[DFT (r2SCAN)] BaLaGaO4 (P212121), at 600 K: frequency at 50% cumulative lattice thermal conductivity = 44 cm^-1, frequency at 90% cumulative lattice thermal conductivity = 186 cm^-1
[r2SCAN+rVV10 with HSE06 band edges] tetragonal copper niobium vanadium telluride Cu6NbVTe8 (P-42m, No. 111), Nb vacancy (remark: further charges may be stable): transition level ε(0/+) measured from the VBM = 0.27 eV, transition level ε(0/+) measured down from the CBM = 1.08 eV, transition level ε(-/0) measured from the VBM = 0.63 eV, transition level ε(-/0) measured down from the CBM = 0.72 eV, transition level ε(2-/-) measured from the VBM = 0.98 eV, transition level ε(2-/-) measured down from the CBM = 0.37 eV
[hybrid DFT (HSE06)] LiDyO2 (Pnma), electrons: thermopower S with 1e+18 carriers/cm³ at 600 K = -631 uV/K, thermopower S with 1e+19 carriers/cm³ at 600 K = -434 uV/K, thermopower S with 1e+20 carriers/cm³ at 600 K = -245 uV/K, thermopower S with 1e+21 carriers/cm³ at 600 K = -94 uV/K
[DFT (LDA)] Sc2ZrN3 (Immm), -1.5% uniaxial strain along [010], other dimensions held: computed electronic band gap = 0.00 eV
[r2SCAN+rVV10] monoclinic copper tin arsenide CuSn2As3 (Cc, No. 9): volume per atom = 25.2 A^3/atom
[DFT (r2SCAN)] hexagonal Co2AsTe (P-6m2, No. 187): D(EF) = 0.52 per eV per atom
[DFT (r2SCAN)] Mg4Sc3Si8O24 (P2): theoretical density = 3.13 g/cm3
[r2SCAN+rVV10] monoclinic Al2O3 (100) on mullite-type Bi2Al4O9 (100): ideal work of separation = 0.176 J/m^2, shortest nearest-neighbor distance across the interface = 3.10 Å, interface dipole potential = -0.115 eV
[r2SCAN+rVV10] orthorhombic Ba5SiBi2 (Pnma, No. 62): electron mass parallel to the b-axis = 0.56 m₀, electron effective mass along c = 0.91 m₀, electron effective mass along [100] = 1.2 m₀
[DFT (r2SCAN)] tetragonal TbSF (P4/nmm, No. 129), at a temperature of 600 K: phonon thermal conductivity along the a axis = 2.8 W m⁻¹ K⁻¹, κ_lat (b axis) = 2.8 W m⁻¹ K⁻¹, LTC along the c-axis = 2.3 W m⁻¹ K⁻¹
[r2SCAN + spin-orbit coupling] hexagonal calcium gold antimonide CaAuSb (P63mc, No. 186) (remark: The undoped crystal's own electrons and holes change the coefficient by 10 μV/K or more up to 10²⁰ per cm³ at 300 K, up to 10²⁰ at 600 K and up to 10²⁰ at 900 K, and the second set's often at heavier doping and lower temperature too. Those values, of which some even have their sign reversed, hang on the overlap, and on giving electrons and holes the same relaxation time. r2SCAN can close a real gap): electrical conductivity per relaxation time σ/τ of the undoped material at 300 K = 16 ×10¹⁸ per Ω m s, electrical conductivity per relaxation time σ/τ of the undoped material at 600 K = 20 ×10¹⁸ per Ω m s, electrical conductivity per relaxation time σ/τ of the undoped material at 900 K = 23 ×10¹⁸ per Ω m s
[r2SCAN + spin-orbit coupling] orthorhombic AgHgSBr (Pmma, No. 51), p-type transport: thermopower S with 1e+18 carriers/cm³ at 900 K = 794 uV/K, thermopower S with 1e+19 carriers/cm³ at 900 K = 596 uV/K, thermopower S with 1e+20 carriers/cm³ at 900 K = 397 uV/K, thermopower S with 1e+21 carriers/cm³ at 900 K = 198 uV/K